Simulation summary

compound	symmetry	functional	bulk modulus [GPa]
AgMg3Se4	Pm-3m	r2SCAN meta-GGA	70
Cs8K8Pb15PdCl48	P1	r2SCAN+rVV10	24
BaPt3In2	P6/mmm	r2SCAN meta-GGA	111
ZrVAl6	P4/mmm	r2SCAN meta-GGA	119
Sc3AuGa3Si2	P-62m	PET-OMat-S (machine-learned potential)	89
V6RhSn	Pm-3	r2SCAN meta-GGA	163
Fe3CoAl4	P1	r2SCAN meta-GGA	134
ZnGeO3	Amm2	r2SCAN meta-GGA	102
LaAgO2	P63/mmc	r2SCAN meta-GGA	99
GdNiAl	P-62m	r2SCAN meta-GGA	94
LuNbO4	Cmc21	HSE06 hybrid DFT	111
KSi2BO6	P212121	r2SCAN meta-GGA	62
TiV2Pt	Ama2	r2SCAN meta-GGA	190
SrCa2Zn2	Cmmm	r2SCAN meta-GGA	25
Hf4N5	I4/m	DFT-LDA	245
CaIrTeO6	P-31c	r2SCAN meta-GGA	113